Task: estimate the r²SCAN result for AgBSe2 (space group Cc).
Answer: average net Bader charge per Ag atom 0.37 e, average net Bader charge per B atom 0.94 e and average net Bader charge per Se atom -0.65 e

Q: What does r²SCAN give for In₂O₅Zn₂ (space group No. 160)?
A: The average net Bader charge per Zn atom is 1.29 e, the average net Bader charge per In atom is 1.94 e and the average net Bader charge per O atom is -1.29 e.

Q: What does r²SCAN give for Sr5Ir6O18 (space group Im-3)?
A: The average net Bader charge per Sr atom is 1.64 e, the average net Bader charge per Ir atom is 1.84 e and the average net Bader charge per O atom is -1.07 e.

Task: estimate the r²SCAN+rVV10 result for CaGd2Te4 (space group P2/m).
Answer: average net Bader charge per Ca atom 1.47 e, average net Bader charge per Gd atom 1.75 e and average net Bader charge per Te atom -1.24 e

Task: estimate the r²SCAN result for CMo₂ (space group No. 58).
Answer: average net Bader charge per Mo atom 0.79 e and average net Bader charge per C atom -1.58 e

Task: estimate the r²SCAN result for O₆PtRhSr₂ (space group No. 12).
Answer: average net Bader charge per Sr atom 1.63 e, average net Bader charge per Pt atom 1.59 e, average net Bader charge per Rh atom 1.60 e and average net Bader charge per O atom -1.07 e

Task: estimate the r²SCAN result for Ba2Zn3Al2 (space group C2/m).
Answer: average net Bader charge per Ba atom 1.05 e, average net Bader charge per Zn atom -0.72 e and average net Bader charge per Al atom 0.03 e

Q: What does r²SCAN give for AgAu2Cd4 (space group R-3m)?
A: The average net Bader charge per Ag atom is -0.07 e, the average net Bader charge per Au atom is -0.79 e and the average net Bader charge per Cd atom is 0.41 e.

Task: estimate the r²SCAN result for CuGa₂Zr₂ (space group No. 127).
Answer: average net Bader charge per Zr atom 1.34 e, average net Bader charge per Cu atom -0.68 e and average net Bader charge per Ga atom -0.99 e

Q: What does r²SCAN give for glaserite-type K₃Mo₂NaO₈ (space group No. 164)?
A: The average net Bader charge per K atom is 0.88 e, the average net Bader charge per Na atom is 0.89 e, the average net Bader charge per Mo atom is 2.66 e and the average net Bader charge per O atom is -1.10 e.

Task: estimate the r²SCAN result for Li5MnH8 (space group Cmmm).
Answer: average net Bader charge per Li atom 0.88 e, average net Bader charge per Mn atom 0.92 e and average net Bader charge per H atom -0.66 e

Task: estimate the r²SCAN result for Al₃LaPd (space group No. 119).
Answer: average net Bader charge per La atom 1.44 e, average net Bader charge per Pd atom -1.88 e and average net Bader charge per Al atom 0.15 e

Task: estimate the r²SCAN+U result for MgNiP4O12 (space group C2/c).
Answer: average net Bader charge per Mg atom 1.80 e, average net Bader charge per Ni atom 1.46 e, average net Bader charge per P atom 3.89 e and average net Bader charge per O atom -1.57 e

Q: What does r²SCAN give for Bi₂Hf₆V (space group No. 189)?
A: The average net Bader charge per Hf atom is 0.78 e, the average net Bader charge per V atom is -1.40 e and the average net Bader charge per Bi atom is -1.65 e.

Task: estimate the r²SCAN result for Hf2RhGe (space group P21/m).
Answer: average net Bader charge per Hf atom 1.61 e, average net Bader charge per Rh atom -1.86 e and average net Bader charge per Ge atom -1.35 e

Task: estimate the r²SCAN result for Cu₃GeZn (space group No. 166).
Answer: average net Bader charge per Cu atom -0.08 e, average net Bader charge per Zn atom 0.26 e and average net Bader charge per Ge atom -0.01 e